{"formula": "Fm-3m ScSb(100) with a Pnma Ru₂Si(001) overlayer", "xc": "r²SCAN+rVV10", "interfacial work of separation [J/m²]": 2.13, "minimum distance across the interface d_min [Å]": 2.57, "contact potential difference Φ(Ru₂Si) − Φ(ScSb) [eV]": 0.439}
{"formula": "Pn-3m Cu₂O(111) with a Pnnm CuSe₂(001) overlayer, lattice match 2", "xc": "r²SCAN+rVV10", "remark": "this method failed a lab check: work of separation", "interfacial work of separation [J/m²]": 1.08}
{"formula": "P31c Si₃N₄(10-10) with a P6/mmm NbB₂(0001) overlayer", "xc": "r²SCAN+rVV10", "remark": "this method failed a lab check: work of separation", "interfacial work of separation [J/m²]": 3.76}
{"formula": "I-42m Cu2HgGeS4(001) on P-3m1 BaMg2As2(0001)", "xc": "r²SCAN+rVV10", "interfacial work of separation [J/m²]": 0.84, "minimum distance across the interface d_min [Å]": 2.35}
{"formula": "P-4m2 Ga2AsP(100) [zincblende (110)] on I-42m Cu2CdGeSe4(001)", "xc": "r²SCAN+rVV10", "interfacial work of separation [J/m²]": 0.52, "minimum distance across the interface d_min [Å]": 2.22, "interface dipole potential step ΔV [eV]": -0.33}
{"formula": "Fd-3m La₂Zr₂O₇(110) with a Fm-3m AgCl(110) overlayer", "xc": "r²SCAN+rVV10", "interfacial work of separation [J/m²]": 0.749, "minimum distance across the interface d_min [Å]": 2.14, "interface dipole potential step ΔV [eV]": 1.72}
{"formula": "P2₁/c Ca₃WO₆(10-1) with a Fm-3m BaO(100) overlayer", "xc": "r²SCAN+rVV10", "interfacial work of separation [J/m²]": 0.782, "minimum distance across the interface d_min [Å]": 2.29, "interface dipole potential step ΔV [eV]": -2.11}
{"formula": "Fm-3m Ir(111) with a P6₃/mmc Zr₂InN(0001) overlayer", "xc": "r²SCAN+rVV10", "interfacial work of separation [J/m²]": 6.38, "minimum distance across the interface d_min [Å]": 2.57, "contact potential difference Φ(Zr₂InN) − Φ(Ir) [eV]": -0.941}
{"formula": "stack of two GeP₂S₆ monolayers", "xc": "r²SCAN+rVV10", "remark": "this method failed a lab check: work of separation", "work of adhesion [J/m²]": 0.264}
{"formula": "Fm-3m Pt(110) on I4/mmm Gd2BiO2(101)", "xc": "r²SCAN+rVV10", "interfacial work of separation [J/m²]": 2.61, "minimum distance across the interface d_min [Å]": 2.15, "contact potential difference Φ(Pt) − Φ(Gd₂BiO₂) [eV]": 1.77}
{"formula": "Fm-3m ThN(100) on Pnma CsPbBr3(010)", "xc": "r²SCAN+rVV10", "remark": "this method failed a lab check: work of separation", "interfacial work of separation [J/m²]": 1.34}
{"formula": "P6₃/mmc AuSn(10-10) with a Cmcm VB(111) overlayer, lattice match 2", "xc": "r²SCAN+rVV10", "interfacial work of separation [J/m²]": 2.14, "minimum distance across the interface d_min [Å]": 2.16, "contact potential difference Φ(VB) − Φ(AuSn) [eV]": 0.394}
{"formula": "Nb(110) on an Al-terminated 211 MAX-structured Ti₂AlC(0001) substrate", "xc": "r²SCAN+rVV10", "interfacial work of separation [J/m²]": 3.92, "min(W_sep, 2γ_metal) [J/m²]": 3.92, "angle of contact [degrees]": 54.5, "separation between the metal and substrate slabs [Å]": 2.25}
{"formula": "P6/mmm Li₃N(11-20) with a Fm-3m Pt(111) overlayer, lattice match 3", "xc": "r²SCAN+rVV10", "remark": "this method failed a lab check: work of separation", "interfacial work of separation [J/m²]": 2.59}
{"formula": "P63/mcm Y5Si3(0001) on Cmcm CrB(111)", "xc": "r²SCAN+rVV10", "interfacial work of separation [J/m²]": 3.15, "minimum distance across the interface d_min [Å]": 2.03, "contact potential difference Φ(Y₅Si₃) − Φ(CrB) [eV]": -1.63}
{"formula": "I-42d AgAlS₂(101) with a Pm-3m CuAu₃(110) overlayer", "xc": "r²SCAN+rVV10", "remark": "this method failed a lab check: work of separation", "interfacial work of separation [J/m²]": 1.41}